Calculated properties

AuCoRu<sub>6</sub> in Pm-3 / PBEsol+DMFT / electronic heat capacity coefficient: 46.160 mJ/(mol K²)
Ba<sub>2</sub>NiO<sub>4</sub> in I4/mmm / PBEsol+DMFT / electronic heat capacity coefficient: 4.634 mJ/(mol K²)
CoCu<sub>3</sub> in C2/m / PBEsol+DMFT / electronic heat capacity coefficient: 24.444 mJ/(mol K²)
HfZrMnRu in P4mm / r2SCAN / energy above the convex hull: 112 meV per atom / cohesive energy E<sub>c</sub>: 5.78 eV/atom / total DOS at the Fermi energy: 0.74 per eV per atom / bare electronic specific heat coefficient γ: 7.00 mJ/(mol K²) / theoretical density: 10.11 g/cm^3 / heat of formation with spin-orbit effects included: -0.389 eV/atom
AlPaTc<sub>2</sub> in P4/mmm / r2SCAN / energy above the convex hull: 11 meV per atom / cohesive energy E<sub>c</sub>: 6.04 eV/atom / total DOS at the Fermi energy: 0.82 per eV per atom / bare electronic specific heat coefficient γ: 7.76 mJ/(mol K²) / theoretical density: 11.12 g/cm^3 / heat of formation with spin-orbit effects included: -0.452 eV/atom
Ag5Al2F12 in C2/m / r2SCAN / constant-volume heat capacity at 50 K: 124 J/(mol K) / constant-volume heat capacity at 100 K: 230 J/(mol K) / constant-volume heat capacity at 200 K: 352 J/(mol K) / constant-volume heat capacity at 298 K: 405 J/(mol K) / constant-volume heat capacity at 600 K: 454 J/(mol K) / constant-volume heat capacity at 1000 K: 466 J/(mol K)
Ni2CuAl in Pmmm / PET-OMAD-S (machine-learned potential) / lowest optical phonon frequency at Γ (imaginary shown as negative): 182.6 cm-1 / average linear thermal expansion coefficient at 300 K: 12.16 ×10⁻⁶ K⁻¹ / Gruneisen gamma at 300 K: 1.880 / Cp (300 K): 92.12 J/(mol K) / 298.15 K entropy: 106.28 J/(mol K)
IrPt<sub>2</sub>Zn<sub>5</sub> in I4/mmm / r2SCAN / energy above the convex hull: 99 meV per atom / cohesive energy E<sub>c</sub>: 3.60 eV/atom / total DOS at the Fermi energy: 0.30 per eV per atom / bare electronic specific heat coefficient γ: 5.60 mJ/(mol K²) / theoretical density: 13.52 g/cm^3 / heat of formation with spin-orbit effects included: -0.344 eV/atom
CaGd<sub>2</sub>O<sub>4</sub> in Fd-3m / r2SCAN / constant-volume heat capacity at 50 K: 25.9 J/(mol K) / constant-volume heat capacity at 100 K: 66.5 J/(mol K) / constant-volume heat capacity at 200 K: 123.2 J/(mol K) / constant-volume heat capacity at 298 K: 147.0 J/(mol K) / constant-volume heat capacity at 600 K: 166.6 J/(mol K) / constant-volume heat capacity at 1000 K: 171.5 J/(mol K)
CuPtZr<sub>4</sub> in Cmmm / r2SCAN / energy above the convex hull: 31 meV per atom / cohesive energy E<sub>c</sub>: 5.84 eV/atom / total DOS at the Fermi energy: 0.77 per eV per atom / bare electronic specific heat coefficient γ: 10.86 mJ/(mol K²) / theoretical density: 8.74 g/cm^3 / heat of formation with spin-orbit effects included: -0.444 eV/atom
AuCa<sub>2</sub>Cu<sub>3</sub>Ga<sub>4</sub> in P-4m2 / r2SCAN / energy above the convex hull: 55 meV per atom / cohesive energy E<sub>c</sub>: 3.46 eV/atom / total DOS at the Fermi energy: 0.42 per eV per atom / bare electronic specific heat coefficient γ: 9.8 mJ/(mol K²) / theoretical density: 6.87 g/cm^3 / heat of formation with spin-orbit effects included: -0.407 eV/atom
FeGa<sub>2</sub>Rh<sub>3</sub> in P-3m1 / r2SCAN / energy above the convex hull: 1 meV per atom / cohesive energy E<sub>c</sub>: 5.05 eV/atom / total DOS at the Fermi energy: 0.54 per eV per atom / bare electronic specific heat coefficient γ: 7.62 mJ/(mol K²) / theoretical density: 10.38 g/cm^3
Nb<sub>3</sub>S<sub>2</sub> in I4/mmm / r2SCAN+rVV10 / energy above the convex hull: 69 meV per atom / cohesive energy E<sub>c</sub>: 6.18 eV/atom / total DOS at the Fermi energy: 0.41 per eV per atom / bare electronic specific heat coefficient γ: 4.80 mJ/(mol K²) / theoretical density: 6.61 g/cm^3
Hf<sub>2</sub>Ni<sub>9</sub>Sc in P4/mmm / r2SCAN / energy above the convex hull: 16 meV per atom / cohesive energy E<sub>c</sub>: 5.34 eV/atom / total DOS at the Fermi energy: 0.38 per eV per atom / bare electronic specific heat coefficient γ: 10.8 mJ/(mol K²) / theoretical density: 10.3 g/cm^3 / heat of formation with spin-orbit effects included: -0.455 eV/atom
B<sub>4</sub>WY in Pbam / r2SCAN / 300 K volume: 10.70 Å^3/atom / crystal density (300 K): 8.17 g/cm^3 / static bulk modulus: 228 GPa / bulk modulus at 0 K: 223 GPa / bulk modulus at 300 K: 221 GPa / isobaric heat capacity at 300 K: 99.0 J/(mol K)
Au<sub>3</sub>Mg<sub>4</sub>Zn in P4/mmm / r2SCAN / energy above the convex hull: 29 meV per atom / cohesive energy E<sub>c</sub>: 2.80 eV/atom / total DOS at the Fermi energy: 0.29 per eV per atom / bare electronic specific heat coefficient γ: 5.44 mJ/(mol K²) / theoretical density: 8.98 g/cm^3 / heat of formation with spin-orbit effects included: -0.488 eV/atom